According to optB86b-vdW, BiInS2 in P-3m1 has a unit cell volume (4 atoms) of 106.4 Å³.

According to SevenNet-l3i5 (machine-learned potential), AlScO3 in C2/m, no. 12 has a unit cell volume of 214.0 Å³, a number of formula units Z of 4 and a volume per atom of 10.70 Å³.

According to DFT-r2SCAN, Zr6Fe14Co8Zn in R3m, no. 160 has a unit cell volume (hexagonal axes, 87 atoms) of 1194 Å³ and a volume per atom of 13.72 Å³.

At the DFT-r2SCAN level, In2BiSe in R-3m, no. 166 shows a unit cell volume (hexagonal axes, Z = 3) of 334.3 Å³.